DFT results

PET-MAD, harmonic, on a structure that the potential relaxed and DFT didn't predicts that orthorhombic InZr3N5 [No. 63] has an upper-to-lower edge frequency ratio of the lowest phonon band gap (machine-learning potential, 1 if no gap) of 1, a zero-point energy from a machine-learned potential of 65.2 meV per atom and a vibrational entropy at 298 K from a machine-learning potential of 172.8 J/(mol K). PET-MAD, harmonic, on a structure that the potential relaxed and DFT didn't gives orthorhombic Y2ZrN2S2 [No. 62] an upper-to-lower edge frequency ratio of the lowest phonon band gap (machine-learning potential, 1 if no gap) of 1.1, a zero-point energy from a machine-learned potential of 53.5 meV per atom and a vibrational entropy at 298 K from a machine-learning potential of 166.6 J/(mol K). a learned potential, harmonic, on a structure that the potential relaxed and DFT didn't predicts that monoclinic YTiRuO6 [No. 14] has an upper-to-lower edge frequency ratio of the lowest phonon band gap (machine-learning potential, 1 if no gap) of 1.02, a zero-point energy from a machine-learned potential of 71.0 meV per atom and a vibrational entropy at 298 K from a machine-learning potential of 150.3 J/(mol K). a learned potential, harmonic, on a structure that the potential relaxed and DFT didn't gives rhombohedral LaFeF6 [No. 148] an upper-to-lower edge frequency ratio of the lowest phonon band gap (machine-learning potential, 1 if no gap) of 1.02, a zero-point energy from a machine-learned potential of 52.0 meV per atom and a vibrational entropy at 298 K from a machine-learning potential of 190.4 J/(mol K). PET-MAD, harmonic, on a structure that the potential relaxed and DFT didn't predicts that monoclinic BaMgSn2Se6 [No. 15] has an upper-to-lower edge frequency ratio of the lowest phonon band gap (machine-learning potential, 1 if no gap) of 1.14, a zero-point energy from a machine-learned potential of 24.5 meV per atom and a vibrational entropy at 298 K from a machine-learning potential of 410 J/(mol K). PET-OMat, harmonic, on a structure that the potential relaxed and DFT didn't predicts that tetragonal TiTa2AgZnSn2Ge [No. 79] has an upper-to-lower edge frequency ratio of the lowest phonon band gap (machine-learning potential, 1 if no gap) of 1, a zero-point energy from a machine-learned potential of 25.9 meV per atom and a vibrational entropy at 298 K from a machine-learning potential of 306.4 J/(mol K). PET-MAD, harmonic, on a structure that the potential relaxed and DFT didn't predicts that monoclinic Ta3Sb4 [No. 12] has an upper-to-lower edge frequency ratio of the lowest phonon band gap (machine-learning potential, 1 if no gap) of 1, a zero-point energy from a machine-learned potential of 24.5 meV per atom and a vibrational entropy at 298 K from a machine-learning potential of 268.1 J/(mol K). a learned potential, harmonic, on a structure that the potential relaxed and DFT didn't gives tetragonal ZrCuGeSi [No. 129] an upper-to-lower edge frequency ratio of the lowest phonon band gap (machine-learning potential, 1 if no gap) of 1.16, a zero-point energy from a machine-learned potential of 37.5 meV per atom and a vibrational entropy at 298 K from a machine-learning potential of 114.8 J/(mol K). a learned potential, harmonic, on a structure that the potential relaxed and DFT didn't gives monoclinic Ta3W2B5 [No. 15] an upper-to-lower edge frequency ratio of the lowest phonon band gap (machine-learning potential, 1 if no gap) of 2.09, a zero-point energy from a machine-learned potential of 68.9 meV per atom and a vibrational entropy at 298 K from a machine-learning potential of 192 J/(mol K). a learned potential, harmonic, on a structure that the potential relaxed and DFT didn't predicts that Na3Si3N5 [Cm] has an upper-to-lower edge frequency ratio of the lowest phonon band gap (machine-learning potential, 1 if no gap) of 1, a zero-point energy from a machine-learned potential of 88.3 meV per atom and a vibrational entropy at 298 K from a machine-learning potential of 170 J/(mol K). a learned potential, harmonic, on a structure that the potential relaxed and DFT didn't gives monoclinic Ir2Pt6Si3B [No. 8] (element: B) an upper-to-lower edge frequency ratio of the lowest phonon band gap (machine-learning potential, 1 if no gap) of 1.69, a zero-point energy from a machine-learned potential of 41.6 meV per atom, a vibrational entropy at 298 K from a machine-learning potential of 358 J/(mol K), a boron phonon band centre from a machine-learned interatomic potential of 534 cm⁻¹ and a 1D u_rms (B, 298 K, ML potential) of 0.073 Å. PET-MAD, harmonic, on a structure that the potential relaxed and DFT didn't gives AlSi3N5 [P21/m] an upper-to-lower edge frequency ratio of the lowest phonon band gap (machine-learning potential, 1 if no gap) of 1, a zero-point energy from a machine-learned potential of 109.6 meV per atom and a vibrational entropy at 298 K from a machine-learning potential of 83.7 J/(mol K).